Simulation summary

When Er2Zn(SO4)2(TeO3)2 (space group P-1, triclinic) is calculated with DFT-r2SCAN, the average atomic basin volume of erbium from Bader analysis is 12.4 Å^3, the average atomic basin volume of zinc from Bader analysis is 8.4 Å^3, the average atomic basin volume of tellurium from Bader analysis is 18.8 Å^3, the average atomic basin volume of sulfur from Bader analysis is 3.5 Å^3 and the average atomic basin volume of oxygen from Bader analysis is 14.5 Å^3.
When Th2Au3Zn (space group Imm2) is calculated with DFT-r2SCAN, the average atomic basin volume of thorium from Bader analysis is 22.1 Å^3, the average atomic basin volume of gold from Bader analysis is 24.5 Å^3 and the average atomic basin volume of zinc from Bader analysis is 16.2 Å^3.